{"formula": "cubic LaFeO3", "sg": "Pm-3m", "xc": "r2SCAN", "cell volume V (5 atoms) [Å³]": 58.66}
{"formula": "TaHf2C3", "sg": "Immm", "xc": "PBE", "cell volume V (12 atoms) [Å³]": 144.4}
{"formula": "FeRb3H6", "sg": "Fm-3m", "xc": "MACE-MPA-0 (machine-learned potential)", "cell volume V (Z = 4) [Å³]": 616.4, "volume per atom [Å³]": 15.41}
{"formula": "Pb4SeS3", "sg": "Pm-3m", "xc": "LDA", "cell volume V (8 atoms) [Å³]": 204.5}
{"formula": "In2GaBN4", "sg": "Pm", "xc": "PBE", "cell volume V (Z = 1) [Å³]": 98.88, "volume per atom [Å³]": 12.36}
{"formula": "Na2K3SiP3", "sg": "Cmce", "xc": "LAK", "cell volume V [Å³]": 1824, "number of formula units Z": 8, "volume per atom [Å³]": 25.34}
{"formula": "ZnNaAs", "sg": "P4/nmm", "xc": "LDA", "cell volume V [Å³]": 113.6, "number of atoms in the cell": 6, "volume per atom [Å³]": 18.93}
{"formula": "MgS", "sg": "P63/mmc", "xc": "r²SCAN+rVV10", "cell volume V (4 atoms) [Å³]": 83.80, "volume per atom [Å³]": 20.95}
{"formula": "LuHf2Ta4N8", "sg": "Cmcm", "xc": "r2SCAN", "cell volume V (60 atoms) [Å³]": 693.0}
{"formula": "SnBeAg2S4", "sg": "I-4", "xc": "r2SCAN", "cell volume V [Å³]": 339.5, "number of atoms in the cell": 16}
{"formula": "GaIn3P3As", "sg": "Cm", "xc": "PBEsol", "cell volume V (16 atoms) [Å³]": 394.1, "volume per atom [Å³]": 24.63}
{"formula": "Ti3ZrAs2", "sg": "I4mm", "xc": "r²SCAN+rVV10", "cell volume V [Å³]": 200.8, "number of atoms in the cell": 12}